formula, symmetry, method, result
Ti5VMn4, P4/mmm, r2SCAN with spin–orbit coupling, "orbital moments (spins along c, V) -0.019 μB; orbital moments (spins along a, V) -0.020 μB"
V2Pd9Bi, P4/mmm, r2SCAN with spin–orbit coupling, "orbital moments (spins along a, V) 0.023 μB"
CoIr, R-3m, r2SCAN with spin–orbit coupling, "orbital moments (spins along c, Co) 0.102 μB"
CuRhVS4, Imma, r2SCAN with spin–orbit coupling, "orbital moments (spins along c, Cu) 0.010 μB; orbital moments (spins along c, Rh) 0.007 μB; orbital moments (spins along c, V) -0.026 μB; orbital moments (spins along a, Cu) 0.008 μB; orbital moments (spins along a, Rh) 0.004 μB; orbital moments (spins along a, V) -0.027 μB"
Cr2CoIr9, P4/mmm, r2SCAN with spin–orbit coupling, "orbital moments (spins along c, Cr) 0.052 μB; orbital moments (spins along [110], Cr) 0.054 μB"
VMo2CoP4, P-3m1, r2SCAN with spin–orbit coupling, "orbital moments (spins along a, V) -0.005 μB"
NbMnB2, Pnma, r2SCAN with spin–orbit coupling, "orbital moments (spins along a, Nb) 0.000 μB"
Co8Si, I4/mmm, r2SCAN with spin–orbit coupling, "orbital moments (spins along a, Si) -0.002 μB"
Li6CrO5Br, I-4m2, r2SCAN with spin–orbit coupling, "orbital moments (spins along c, Cr) -0.022 μB; orbital moments (spins along a, Cr) -0.008 μB"
Y2MnAg, P4/mmm, r2SCAN with spin–orbit coupling, "orbital moments (spins along c, Y) -0.001 μB"
Mg2CrTi3S8, R-3m, r2SCAN with spin–orbit coupling, "orbital moments (spins along a, Ti) -0.013 μB"
VRhGe, P4/nmm, r2SCAN with spin–orbit coupling, "orbital moments (spins along c, V) -0.008 μB"
MgGaVO4, P4122, r2SCAN with spin–orbit coupling, "orbital moments (spins along c, V) -0.012 μB; orbital moments (spins along a, V) -0.035 μB"
TaMnIrPt, Pmmm, r2SCAN with spin–orbit coupling, "orbital moments (spins along b, Ta) -0.056 μB; orbital moments (spins along b, Mn) 0.027 μB; orbital moments (spins along c, Ta) -0.047 μB"
Ba3CeFe2O8, P-3m1, r2SCAN with spin–orbit coupling, "orbital moments (spins along a, Ce) -0.005 μB"
HfMnRuIr, F-43m, r2SCAN with spin–orbit coupling, "orbital moments (spins along a, Mn) 0.036 μB; orbital moments (spins along a, Ru) -0.018 μB; orbital moments (spins along a, Ir) 0.012 μB"